Computed values

[r2SCAN+rVV10] Tl₂AgMgBr₅ (Cmc2₁): calculated band gap = 2.6 eV
[DFT-PBEsol] CaPb₃Ga₄O₁₀ (P1): calculated band gap = 1.4 eV
[r2SCAN+rVV10] Ag₃Sn₇ (Im-3m): calculated band gap = 0.0 eV
[DFT-r2SCAN] Nb₃V₂Cr (Cmmm): calculated band gap = 0.0 eV
[HSE06+D3] Zr₂N₂AtI (C2/c): calculated band gap = 1.9 eV
[DFT-HSE06] HgGa2Te2Se2 (P1): calculated band gap = 1.5 eV
[DFT-HSE06] Ruddlesden–Popper Li₂SrNb₂O₇ (I4/mmm), +1% biaxial strain in (001), no Poisson relaxation: calculated band gap = 3.0 eV
[HSE06+D3] C₅H₆N₂O₄ (P-1), pressure: 1.5 GPa: calculated band gap = 4.9 eV